First-principles data

YWN3 [R3c] was studied in GGA-PBEsol, where its elastic constant C33 equals 229.8 GPa, its elastic constant C44 equals 37.52 GPa, its Poisson's ratio (Hill average) equals 0.382, its longitudinal speed of sound in a polycrystal equals 5.545 km/s, its transverse speed of sound in a polycrystal equals 2.427 km/s and its elastic Debye temperature equals 356.4 K.
Within GGA-PBEsol, trigonal TaTi2W3 [P3m1] is found to have an elastic constant C33 of 324.8 GPa, an elastic constant C44 of 87.03 GPa, a Drude plasma energy (mean over directions) of 5.243 eV, a Drude plasma energy (in the basal plane) of 5.141 eV, a Drude plasma energy (along c) of 5.440 eV and a resistivity times mean free path, ρλ (mean over directions) of 8.044 10⁻¹⁶ Ω m².